{"formula": "Cd₂GeCl₆", "sg": "P3̄1m", "xc": "r2SCAN+rVV10", "conduction-band effective mass parallel to the ab plane [m0]": 0.57, "conduction-band effective mass along c [m0]": 0.67}
{"formula": "CeAsO₃", "sg": "P2₁/m", "xc": "r2SCAN+U", "me* at 13° from the (100) plane normal [m0]": 5.9, "me* along b [m0]": 6.6, "electron effective mass at 13° from the c axis [m0]": 9.3}
{"formula": "NaLiY₂Te₄", "sg": "P2/m", "xc": "r2SCAN+rVV10", "electron effective mass at 4° from the a axis [m0]": 0.41, "me* along b [m0]": 0.42, "effective mass of electrons at an angle of 4° to the normal of the ab plane [m0]": 0.59}
{"formula": "Sr3FeSbO7", "sg": "I4mm", "xc": "r2SCAN+U", "conduction-band effective mass parallel to the ab plane [m0]": 0.53, "conduction-band effective mass along c [m0]": 1.3}
{"formula": "C37H28O4", "sg": "I-4", "xc": "r2SCAN+rVV10", "conduction-band effective mass parallel to the ab plane [m0]": 12, "conduction-band effective mass along c [m0]": 8.9}
{"formula": "Na₂CrO₄", "sg": "Cmcm", "xc": "DFT-r2SCAN", "conduction-band effective mass along c [m0]": 3.3, "effective electron mass in the a direction [m0]": 5.0, "me* along b [m0]": 5.5}
{"formula": "ZnSc₂S₄", "sg": "Pnma", "xc": "DFT-r2SCAN", "me* along b [m0]": 0.83, "effective electron mass in the a direction [m0]": 1.6, "conduction-band effective mass along c [m0]": 4.0}
{"formula": "Na2SbF6", "sg": "P42/mnm", "xc": "DFT-r2SCAN", "conduction-band effective mass parallel to the ab plane [m0]": 5.2, "conduction-band effective mass along c [m0]": 4.7}
{"formula": "ordered LiTe₀.₅S₁.₅", "sg": "P2₁/c", "xc": "DFT-r2SCAN", "effective electron mass in the a direction [m0]": 0.11, "me* along b [m0]": 2.6, "conduction-band effective mass along c [m0]": 2.8}
{"formula": "AgZnRhF₆", "sg": "P3̄1c", "xc": "DFT-r2SCAN", "conduction-band effective mass parallel to the ab plane [m0]": 6.9, "conduction-band effective mass along c [m0]": 5.0}
{"formula": "BaAcGaS₄", "sg": "P2₁/m", "xc": "r2SCAN+rVV10", "electron effective mass at 12° from the c axis [m0]": 0.52, "me* along b [m0]": 0.67, "me* at 12° from the (100) plane normal [m0]": 0.88}
{"formula": "C₁₄H₁₂CoN₄O₅", "sg": "C2/m", "xc": "r2SCAN+rVV10", "conduction-band effective mass along c [m0]": 4.0, "me* along b [m0]": 6.6}